Calculated properties

1. cubic calcium indium oxide CaIn2O4(100) slab [Fd-3m], a half layer of Ca termination above 2 O, from the bulk band edges: DFT-HSE06 valence band maximum below the vacuum level 6.53 eV